chalcomenite (CuSeO3·2H2O)
functional: r2SCAN+U
E_above_hull: 0.0 meV atom⁻¹
calculated density: 3.37 g cm⁻³
experimental value: density 3.4 g/cm³ (chalcomenite, single crystal, calculated from X-ray cell)

Mg8Sn3Ge in No. 221
functional: r2SCAN meta-GGA
E_above_hull: 12 meV atom⁻¹
atomisation energy per atom: 2.55 eV atom⁻¹
calculated density: 3.49 g cm⁻³
DFT+SOC formation energy: -0.272 eV atom⁻¹

MgV4O10 in Amm2
functional: r2SCAN+U
E_above_hull: 67 meV atom⁻¹
calculated density: 3.18 g cm⁻³

MnSc2HfS6 in No. 146
functional: r2SCAN meta-GGA
E_above_hull: 57 meV atom⁻¹
atomisation energy per atom: 5.35 eV atom⁻¹
calculated density: 4.11 g cm⁻³
DFT+SOC formation energy: -1.816 eV atom⁻¹

SrTi(BO3)2 in No. 148
functional: r2SCAN meta-GGA
E_above_hull: 8 meV atom⁻¹
atomisation energy per atom: 6.64 eV atom⁻¹
calculated density: 3.73 g cm⁻³

KTlIn2Cl4 in No. 10
functional: r2SCAN+rVV10
E_above_hull: 86 meV atom⁻¹
atomisation energy per atom: 3.05 eV atom⁻¹
calculated density: 4.05 g cm⁻³
DFT+SOC formation energy: -1.294 eV atom⁻¹

BaYCuO3 in Cmcm
functional: r2SCAN meta-GGA
E_above_hull: 83 meV atom⁻¹
atomisation energy per atom: 5.73 eV atom⁻¹
calculated density: 5.49 g cm⁻³

C4H5ON2Br in No. 2
functional: r2SCAN+rVV10
E_above_hull: 396 meV atom⁻¹
atomisation energy per atom: 4.44 eV atom⁻¹
calculated density: 2.12 g cm⁻³